Calculated properties

La2CaSe4 [I-42d, no. 122] by r²SCAN+rVV10 -> unit-cell volume (28 atoms) 732.2 Å³
Nb3S2 [I4/mmm, no. 139] by LDA -> conventional cell volume (10 atoms) 159.2 Å³, volume per atom 15.92 Å³
Al2InGaO6 [P-6m2] by PBE -> volume of the conventional unit cell 112.3 Å³, number of formula units Z 1, volume per atom 11.23 Å³
MnNiTl2Cl6 [P4/mmm, no. 123] by r²SCAN+U -> unit-cell volume (10 atoms) 239.8 Å³